First-principles data

Within r2SCAN, Zn4Cu2Ca [I4/mmm, no. 139] is found to have a formation enthalpy of -0.18 eV per atom.